Simulation summary

r²SCAN+U run on cubic ZnMo2O4 (space group Fd-3m) finished: largest local moment = 1.74 μ_B, spontaneous magnetization = 0.00 T, energy change from FM to the most stable non-FM ordering = -226 meV per magnetic atom
r²SCAN run on MgPd7Au4 (space group P4/mmm) (remark: the magnetic order is undecided) finished: largest local moment = 0.09 μ_B, spontaneous magnetization = 0.02 T, magnitude of the spin polarisation P at the Fermi energy = 7 %, energy change from FM to the most stable non-FM ordering = 0.0 meV per magnetic atom
r²SCAN run on HfFeZn2 (space group Fm-3m) finished: largest local moment = 2.84 μ_B, spontaneous magnetization = 0.00 T, magnitude of the spin polarisation P at the Fermi energy = 0.00 %, energy change from FM to the most stable non-FM ordering = -79 meV per magnetic atom
r²SCAN run on orthorhombic Fe5CoGa6 (space group Cmmm) finished: largest local moment = 2.63 μ_B, spontaneous magnetization = 0.09 T, magnitude of the spin polarisation P at the Fermi energy = 26 %, energy change from FM to the most stable non-FM ordering = -125 meV per magnetic atom
r²SCAN run on orthorhombic V2SiO4 (space group Pnma) (remark: the magnetic order is undecided) finished: largest local moment = 2.24 μ_B, spontaneous magnetization = 0.00 T, energy change from FM to the most stable non-FM ordering = -92 meV per magnetic atom
r²SCAN+U run on monoclinic Cr8PaSn8As7O48 (space group C2) (remark: the magnetic order is undecided) finished: largest local moment = 2.43 μ_B, spontaneous magnetization = 0.00 T, energy change from FM to the most stable non-FM ordering = -0.9 meV per magnetic atom
r²SCAN run on rhombohedral NiAu6 (space group R-3m) finished: largest local moment = 0.56 μ_B, spontaneous magnetization = 0.05 T, magnitude of the spin polarisation P at the Fermi energy = 20 %, energy change from FM to the most stable non-FM ordering = 9 meV per magnetic atom
r²SCAN run on Zr3V(P2O7)4 (space group P1) (remark: the magnetic order is undecided) finished: largest local moment = 0.79 μ_B, spontaneous magnetization = 0.02 T, energy change from FM to the most stable non-FM ordering = 0.0 meV per magnetic atom
r²SCAN run on monoclinic Mg3NpN4 (space group P2/c) finished: largest local moment = 1.09 μ_B, spontaneous magnetization = 0.00 T, energy change from FM to the most stable non-FM ordering = -12 meV per magnetic atom
HSE06 run on triclinic Ni6CoMn8O23F (space group P1) finished: largest local moment = 3.01 μ_B, spontaneous magnetization = 0.25 T, energy change from FM to the most stable non-FM ordering = -73 meV per magnetic atom
r²SCAN run on hexagonal GdCmCd4 (space group P6/mmm) finished: largest local moment = 7.35 μ_B, spontaneous magnetization = 1.21 T, magnitude of the spin polarisation P at the Fermi energy = 27 %, energy change from FM to the most stable non-FM ordering = 5 meV per magnetic atom
r²SCAN+U+rVV10 run on triclinic FeTiSnO6 (space group P-1) (remark: the magnetic order is undecided) finished: largest local moment = 3.95 μ_B, spontaneous magnetization = 0.06 T, energy change from FM to the most stable non-FM ordering = -104 meV per magnetic atom
r²SCAN run on tetragonal Sr5Si2Bi (space group I4/mcm) (remark: the magnetic order is undecided) finished: largest local moment = 0.05 μ_B, spontaneous magnetization = 0.04 T, magnitude of the spin polarisation P at the Fermi energy = 37 %
r²SCAN run on NaGd2Se3 (space group Immm) finished: largest local moment = 7.06 μ_B, spontaneous magnetization = 0.00 T, magnitude of the spin polarisation P at the Fermi energy = 0.00 %, energy change from FM to the most stable non-FM ordering = -10 meV per magnetic atom
HSE06 run on monoclinic Cu8PdO9 (space group C2/c) finished: largest local moment = 0.71 μ_B, spontaneous magnetization = 0.00 T, energy change from FM to the most stable non-FM ordering = -16 meV per magnetic atom
r²SCAN+U run on orthorhombic MgNi2O4 (space group Pmma) finished: largest local moment = 1.67 μ_B, spontaneous magnetization = 0.00 T, energy change from FM to the most stable non-FM ordering = -75 meV per magnetic atom